r²SCAN gives Ru₂Ag₂O₇ [C2/m, no. 12] a Neel temperature of 103 K, a mean field temperature of 460 K, a Curie Weiss temperature of -436 K, a magnon bandwidth of 168 meV, a fastest magnon speed of 67 km/s and a slowest magnon speed of 15 km/s.
evGW@r²SCAN gives AlMg₂SbN₄ [Pmn2₁, no. 31] a calculated smallest direct gap of 3.884 eV.